DFT results

Fe3NV [P4/mmm] by r²SCAN => unit cell volume 54.60 Å³, number of formula units Z 1
AuCl4Cs2 [Cmmm] by r2SCAN+rVV10 => unit cell volume 922.3 Å³, number of formula units Z 4